MgAgYF6 (P4_2nm, tetragonal) by DFT (r2SCAN) → largest longitudinal e 0.13 C/m², largest longitudinal d 2.1 pC/N, largest shear d 3.3 pC/N, size of hydrostatic d 0.2 pC/N, largest longitudinal g 40.0 mV m/N, largest thickness coupling k2 0.2 %